DFT results

YHfCu10 [Pmmm] by r2SCAN → conventional cell volume 167.9 Å³, number of atoms in the cell 12